Simulation summary

Calculations on K2Te5 in C2/m with hybrid DFT (HSE06) yield a calculated band gap Eg of 0.81 eV.